Task: estimate the DFT-r2SCAN result for Sr7CaRh2O12 in R32, No. 155.
Answer: net moment 2.00 μB/formula unit